Computed values

Na$_{2}$ZrSe$_{3}$ (space group No. 12) / HSE06 / total magnetization: 0.00 μB per formula unit
Zr4MoC4 (space group I4/m) / r2SCAN / total magnetization per formula unit: 0.00 Bohr magnetons
Cs$_{4}$LiPu$_{3}$O$_{12}$ (space group No. 87) / r2SCAN+U / total magnetization per formula unit: 5.0 Bohr magnetons
Al2O3 (space group Pnnm) / r2SCAN / total magnetic moment per formula unit: 0.00 μB
CsPbCo2O6 (space group P312) / r2SCAN+rVV10 / total spin moment: 0.00 μB/formula unit
MnFePtPd (space group No. 65) / PBEsol (remark: doubtful; another spin order may be lower) / net magnetic moment: 7.23 μB/formula unit
Ca$_{5}$Si$_{2}$O$_{8}$(O$_{2}$) (space group No. 14) / HSE06 / net moment per formula unit: 0.00 μB
ThMnSbN (space group No. 129) / r2SCAN / net moment: 0.00 μB/formula unit